Simulation summary

crystal & symmetry & functional & molar heat capacity Cp at 300 K using the PBEsol functional [J/(mol K)] \\
\hline
LiTiO2 & I41/amd, No. 141 & PBEsol, quasi-harmonic to first order, at constant pressure, with the electrons' part, if any & 77.6 \\
SrZn2O3 & Cmc21, No. 36 & PBEsol, quasi-harmonic to first order, at constant pressure, with the electrons' part, if any & 126.0 \\
cubic Laves phase LuCo2 & - & PBEsol, quasi-harmonic to first order, at constant pressure, with the electrons' part, if any & 75.0 \\
Ni2Mn3O8 & C2/m, No. 12 & PBEsol, quasi-harmonic to first order, at constant pressure, with the electrons' part, if any & 239 \\
Sc3BiAs & Pnma, No. 62 & PBEsol, quasi-harmonic to first order, at constant pressure, with the electrons' part, if any & 123.5 \\
NiZn2 & Cmcm, No. 63 & PBEsol, quasi-harmonic to first order, at constant pressure, with the electrons' part, if any & 73.8 \\